First-principles data

diamond (C), doped with 10^19.65 cm⁻³ B, grown at 1700 °C was studied in HSE (25% exact exchange, 33% in cubic BN), where its acceptor ionisation energy equals 0.318 eV.

GeO2, doped with 10^15 cm⁻³ Al, grown at 1200 °C with anion share 1 and 10^0 bar of hydrogen, annealed at 1000 °C was studied in VASP (PBEsol) (remark: hydrogen from H2 or its compound with the anion, whichever gives it the lower chemical potential), where its acceptor ionisation energy equals 0.112 eV.

Within HSE (25% exact exchange in Si, 33% in Ge), silicon containing 10^18.7 gallium atoms per cm³, grown in a 10^−1 bar hydrogen atmosphere at 750 °C and then heat-treated at 300 °C is found to have an acceptor ionisation energy of 0.0513 eV.

BAs, doped with 10^19.67 cm⁻³ Be, grown at 875 °C with anion share 0.6 was studied in HSE (25% exact exchange, 33% in cubic BN), where its acceptor ionisation energy equals 0.0488 eV.